Computed values

[r2SCAN for the defects, against the other code's G0W0 band edges] ilmenite-type MgGeO3 (space group R-3): p-type limit of E_F − E_V(G0W0) = 2.78 eV, n-type doping limit below the G0W0 CBM = 1.44 eV